Simulation summary

Crystal & Space group & Theory & Result \\
\hline
C6H13Cl3CoN2 & P21 & r2SCAN+rVV10 & magnetisation 0.14 T \\
Ti6ZnC & R-3 & r2SCAN & magnetisation 0.13 T; spin polarisation at Fermi level -14 % \\